Q: What does DFT (r2SCAN) give for La3Ni2 (C2/m) (remark: metallic, and in good metals electrons carry most of the heat)?
A: The Pugh's ductility index (B/G) is 3.27, the longitudinal sound velocity vL is 2.91 km s⁻¹, the S-wave velocity VS is 1.36 km s⁻¹, the average elastic wave velocity vm is 1.53 km s⁻¹, the T_Debye is 153 K and the glass limit of κ_lat is 0.36 W/(m K).

Task: estimate the DD-RSH-CAM result for S replacing Br (SBr) in C12H18Br4 (Cc) (4a site at (0.29, 0.46, 0.64)).
Answer: donor level (+/0) above Ev 0.84 eV, donor level (+/0) below Ec 6.39 eV, acceptor level (0/-) above Ev 3.99 eV and acceptor level (0/-) below Ec 3.24 eV

Q: What does DFT (r2SCAN) give for Ba2Pd5Ge3 (Ibam)?
A: The Ba 5p orbital occupancy per atom is 6.0, the Ba 5p-band center vs. EF (occupied states) is -13.36 eV, the Pd 4d orbital occupancy per atom is 9.4, the Pd 4d-band center vs. EF (occupied states) is -3.12 eV, the Ge 4s orbital occupancy per atom is 1.6 and the Ge 4s-band center vs. EF (occupied states) is -8.67 eV.

Q: What does DFT (r2SCAN) give for MgSn2O3 (Pnma)?
A: The E_f is -1.8 eV/atom.